Calculated properties

amorphous Si4O5N2, Cl on O's site, mean over sites, Fermi level at the valence band's top, against Cl2 molecules and O2 molecules; HSE06 (remark: this method failed its lab check in oxides; a learned potential made the glass; HSE06 spreads holes too much in silica); formation energy of the defect with charge +1 2.15 eV
amorphous La2Hf2O7, vacant O site (Va_O), mean over sites, Fermi level at the valence band's top, against O2 molecules; HSE06 (remark: this method failed its lab check; a learned potential made the glass); formation energy of the defect with charge +2 -1.58 eV; formation energy of the defect with charge +1 2.19 eV; formation energy of the defect with charge 0 6.28 eV; formation energy of the defect with charge -1 10.88 eV; formation energy of the defect with charge -2 15.66 eV
amorphous Ta2O5, Cu interstitial (Cu_i), mean over sites, Fermi level at the valence band's top, against fcc Cu; r2SCAN (remark: the same calculation in HSE06 failed its lab check; a learned potential made the glass); formation energy of the defect with charge +3 -3.55 eV; formation energy of the defect with charge +2 -3.18 eV; formation energy of the defect with charge +1 -1.54 eV; formation energy of the defect with charge 0 2.08 eV; formation energy of the defect with charge -1 5.62 eV
amorphous ZnSnO3, Zn-site Ge (Ge_Zn), mean over sites, Fermi level at the valence band's top, against Ge and hcp Zn; r2SCAN (remark: the same calculation in HSE06 failed its lab check; a learned potential made the glass); formation energy of the defect with charge +2 -2.76 eV; formation energy of the defect with charge 0 0.87 eV